First-principles data

[r2SCAN] Al3In3N4P2 (space group P3m1): cell volume V = 193.5 Å³, number of atoms in the cell = 12